formula  symmetry  case  functional  result
NaAlGeSe3  P21/m  -  r²SCAN + spin-orbit coupling  valence-band spin splitting Δv 0.00 meV; linear spin-splitting coefficient for holes 0.00 eV Å; spin-orbit-induced spin splitting in the conduction band 0.00 meV; conduction-band spin-splitting coefficient α 0.00 eV Å
NbGeAs  P4/nmm  (100) surface plane, t_film = 10.7 Å  PET-OMat-S (machine-learned potential)  γ_surf 1.44 J/m2